DFT results

According to SOGGA, ZrAl3-type Pd3In (space group I4/mmm) has a unit cell volume (16 atoms) of 247.4 Å³. According to SevenNet-l3i5+D3(BJ) (machine-learned potential), monoclinic Sc₄GeO₈ (space group C2/m) has a unit cell volume (26 atoms) of 313.3 Å³ and a volume per atom of 12.05 Å³. According to HSE06, tetragonal PtNi₂Co₃ (space group P4/mmm) (remark: doubtful: it relaxed to a cell whose proportions differ from the given one's by over 8%) has a unit cell volume (6 atoms) of 76.00 Å³. According to PBE, monoclinic YNbO₄ (space group P2/c) has a volume of the unit cell (Z = 2) of 148.5 Å³ and a volume per atom of 12.37 Å³. According to r2SCAN+rVV10, orthorhombic Ir₂Pd₂Co₃NiSi₄ (space group Fmm2) has a unit-cell volume of 586.6 Å³, a number of formula units Z of 4 and a volume per atom of 12.22 Å³. According to r2SCAN, Li3Hg (space group Fm-3m) has a volume of the conventional unit cell of 275.2 Å³ and a number of atoms in the cell of 16. According to r2SCAN, hexagonal CaAuBi (space group P6̄2m) has a cell volume (Z = 3) of 234.3 Å³. According to GFN1-xTB (tight binding), trigonal InGa₂As₃ (space group P3m1) has a conventional cell volume (Z = 2) of 296.1 Å³ and a volume per atom of 24.67 Å³.